DFT results

| Crystal | Symmetry | Functional | Result |
|---|---|---|---|
| rhombohedral Lu2S | R-3m | r²SCAN | volume of the unit cell (hexagonal axes, Z = 3) 209.2 Å³ |
| monoclinic ScTi2N3 | C2/m | r²SCAN | volume of the unit cell 240.2 Å³; number of formula units Z 4 |